Simulation summary

Cu₂ZnSnSe₃S (Cm) was studied in r2SCAN, where its magnitude of e²qQ/h at the S site equals 16.8 MHz and its highest S NQR frequency equals 8.59 MHz.
Ag₂HgSnSe₂S₂ (C2) was studied in HSE06, where its calculated band gap equals 0.75 eV.